Compound & Symmetry & Method & Energy above hull [meV/atom] & Cohesive energy [eV/atom] & States at Fermi level [per eV per atom] & Unenhanced Sommerfeld coefficient [mJ/(mol K²)] & Density [g/cm³] \\
\hline
SrCaN & C2/m & r2SCAN+rVV10 & 5 & 3.81 & 0.28 & 1.98 & 2.96 \\